First-principles data

1. monoclinic indium uranium chloride InUCl4 (C2/c): r²SCAN+U unit cell volume 795.6 Å³, number of formula units Z 4
2. monoclinic Mg6TaSb2N9 (C2/m): r2SCAN unit cell volume 763.9 Å³, number of formula units Z 4, volume per atom 10.61 Å³
3. monoclinic BaAg2GeS2Te2 (C2): HSE06 unit cell volume (Z = 2) 461.5 Å³
4. monoclinic Cs3Rb3H3BrCl2 (Cm): vdW-DF3-opt1 unit cell volume 802.0 Å³, number of formula units Z 2
5. cubic La-Fe-Ga compound La12Fe6Ga (Im-3): r2SCAN cell volume 1076 Å³, number of formula units Z 2
6. tetragonal Sr3ZnN2O (P4/mmm): revTPSS volume of the unit cell (Z = 1) 129.4 Å³, volume per atom 18.48 Å³
7. cubic lithium calcium silicide Li2CaSi (F-43m): r2SCAN unit cell volume 318.3 Å³, number of formula units Z 4
8. Mn5FeCo6 (Cmmm): MACE-MPA-0 (machine-learned potential) unit cell volume (Z = 2) 284.2 Å³